## BBeLiO<sub>3</sub> in #2
DFT-r2SCAN results
max. phonon frequency: 1508 cm⁻¹
zone-center wavenumber ν<sub>LO</sub> of the highest longitudinal mode: 1508 cm⁻¹
average phonon wavenumber: 605 cm⁻¹
Debye temperature from the mean phonon frequency: 1160 K
largest frequency gap in the phonon band structure: 140 cm⁻¹
energy of zero-point lattice vibrations: 112.4 meV/atom

## CdClS<sub>2</sub>Sb in #62, In substitutional on Cd (In<sub>Cd</sub>), growth conditions giving the lowest defect formation energy
r²SCAN with HSE06 band edges results
energy of formation for net charge +1 with the electron chemical potential at the VBM: -1.33 eV
energy of formation for net charge -1 with the electron chemical potential at the VBM: 3.08 eV

## Br<sub>3</sub>KYb in #221
MACE-MPA-0 (machine-learned potential) results
cell volume per atom: 37.0 Å^3/atom

## NbVCu2Si4 in P4mm
DFT-r2SCAN results
DOS(E<sub>F</sub>): 0.16 per eV per atom